formula & symmetry & functional & result \\
\hline
intermetallic RhInSn & F$\bar{4}$3m & r2SCAN meta-GGA & unit cell volume (12 atoms) 252.1 Å³; volume per atom 21.01 Å³ \\
TaCSi & P3$_2$12 & DFT (PBEsol) & unit cell volume 106.4 Å³; number of formula units Z 3 \\
zinc cadmium telluride (ZnCd$_3$Te$_4$) & Amm2 & DFT (PBEsol) & unit cell volume 549.0 Å³; number of atoms in the cell 16; volume per atom 34.31 Å³ \\
strontium hafnium titanium oxide (Sr$_2$HfTiO$_6$) & Fm$\bar{3}$m & PET-MAD-S 1.6 (machine-learned potential) & unit cell volume 515.6 Å³; number of formula units Z 4 \\
intermetallic Mg$_4$TiAg & P4/mmm & r²SCAN+rVV10 & unit cell volume (Z = 1) 116.7 Å³ \\
AlB2-type ZrB$_2$ & - & r²SCAN+D3 & unit cell volume 30.48 Å³; number of atoms in the cell 3 \\
Tl2PoI6 & Fm-3m & r²SCAN+rVV10 & unit cell volume 1517 Å³; number of formula units Z 4 \\
CuAu-ordered AlGaN$_2$ & P$\bar{4}$m2 & DFT (PBEsol) & unit cell volume (4 atoms) 43.66 Å³ \\